defect chalcopyrite CdIn2Se4 [I-4] / PBEsol / volume per atom: 28.2 A^3/atom
ordered Ga₀.₇₅Al₀.₂₅P [I4̄2m, #121] / PET-OMAD-S (machine-learned potential) / volume per atom: 20.2 A^3/atom